Calculated properties

crystal & space group & functional & result \\
\hline
TaCoRuPt & Pmmm & DFT-r2SCAN & shear modulus 137 GPa; Young's modulus 349 GPa; Poisson ratio 0.27; density 15.7 g/cm³; hydrostatic bulk modulus 254 GPa; universal anisotropy index 0.67 \\
Pr3OsO7 & Cmcm, #63 & DFT-r2SCAN & shear modulus 71.5 GPa; Young's modulus 183 GPa; Poisson ratio 0.28; density 7.63 g/cm³; hydrostatic bulk modulus 129 GPa; universal anisotropy index 0.46 \\
Cu2V2O7 & P-1, #2 & r2SCAN+U & shear modulus 40 GPa; Young's modulus 103 GPa \\
MgVO3 & Cmcm & r2SCAN+U & shear modulus 37 GPa; Young's modulus 100 GPa \\
LaZnBiO & P4/nmm, #129 & DFT-r2SCAN & shear modulus 17.3 GPa; Young's modulus 47.4 GPa; Poisson ratio 0.37; density 7.98 g/cm³; hydrostatic bulk modulus 59.2 GPa; universal anisotropy index 8.1 \\
MnPo & P4/nmm & r2SCAN+rVV10 & shear modulus 13 GPa; Young's modulus 31 GPa \\
GaAlO3 & Pna21, #33 & DFT-r2SCAN & shear modulus 98.3 GPa; Young's modulus 255 GPa; Poisson ratio 0.30; density 5.04 g/cm³; hydrostatic bulk modulus 209 GPa; universal anisotropy index 0.14 \\
LaRhPtAs2 & P4/nmm, #129 & DFT-r2SCAN & shear modulus 51.1 GPa; Young's modulus 136 GPa; Poisson ratio 0.34; density 10.1 g/cm³; hydrostatic bulk modulus 138 GPa; universal anisotropy index 0.18 \\
C12H12ClNO3 & P-1 & r2SCAN+rVV10 & shear modulus 5.9 GPa; Young's modulus 15.4 GPa; Poisson ratio 0.32; density 1.52 g/cm³; hydrostatic bulk modulus 12.4 GPa; universal anisotropy index 5.9 \\
Ca2(O2)F2 & C2/m, #12 & DFT-r2SCAN & shear modulus 44.9 GPa; Young's modulus 116 GPa; Poisson ratio 0.29; density 3.18 g/cm³; hydrostatic bulk modulus 94.3 GPa; universal anisotropy index 0.41 \\
C12H20O4 & P21, #4 & r2SCAN+rVV10 & shear modulus 7.4 GPa; Young's modulus 18.5 GPa; Poisson ratio 0.25; density 1.41 g/cm³; hydrostatic bulk modulus 12.0 GPa; universal anisotropy index 1.4 \\
ZrNF & R-3m, #166 & DFT-r2SCAN & shear modulus 73.0 GPa; Young's modulus 193 GPa; Poisson ratio 0.33; density 5.83 g/cm³; hydrostatic bulk modulus 182 GPa; universal anisotropy index 2.4 \\
AlGeSe3 & P-31m, #162 & r2SCAN+D4 & shear modulus 18 GPa; Young's modulus 46 GPa \\
ScTiNi2 & P4/mmm, #123 & DFT-r2SCAN & shear modulus 45 GPa; Young's modulus 122 GPa \\
La3Ni3Zn & Cmcm & DFT-r2SCAN & shear modulus 7.3 GPa; Young's modulus 21.3 GPa; Poisson ratio 0.45; density 7.43 g/cm³; hydrostatic bulk modulus 69.8 GPa; universal anisotropy index 18 \\
Ca4IrO6 & R-3c, #167 & DFT-r2SCAN & shear modulus 47.0 GPa; Young's modulus 125 GPa; Poisson ratio 0.33; density 5.32 g/cm³; hydrostatic bulk modulus 120 GPa; universal anisotropy index 1.4 \\
NiIr3Si2 & P-4m2, #115 & DFT-r2SCAN & shear modulus 80 GPa; Young's modulus 217 GPa \\
CaLa2P2 & P4/mbm, #127 & r2SCAN+rVV10 & shear modulus 42.2 GPa; Young's modulus 104 GPa; Poisson ratio 0.24; density 4.87 g/cm³; hydrostatic bulk modulus 66.5 GPa; universal anisotropy index 0.05 \\
Ni2ZrO4 & Fd-3m, #227 & r2SCAN+U & shear modulus 52 GPa; Young's modulus 142 GPa \\
LaIrGa2Al4 & P4/mmm & DFT-r2SCAN & shear modulus 63.6 GPa; Young's modulus 158 GPa; Poisson ratio 0.24; density 6.40 g/cm³; hydrostatic bulk modulus 102 GPa; universal anisotropy index 0.04 \\
GdCd2 & P6/mmm, #191 & DFT-r2SCAN & shear modulus 30.8 GPa; Young's modulus 78.5 GPa; Poisson ratio 0.27; density 8.59 g/cm³; hydrostatic bulk modulus 54.9 GPa; universal anisotropy index 0.72 \\
PtSnO4 & P21212, #18 & DFT-r2SCAN & shear modulus 93 GPa; Young's modulus 241 GPa \\
CoRh5Ga4 & P4/mmm, #123 & DFT-r2SCAN & shear modulus 88.1 GPa; Young's modulus 232 GPa; Poisson ratio 0.32; density 10.6 g/cm³; hydrostatic bulk modulus 211 GPa; universal anisotropy index 0.06 \\
BaSr2Pt3H12 & C2/c, #15 & r2SCAN+rVV10 & shear modulus 18 GPa; Young's modulus 48 GPa \\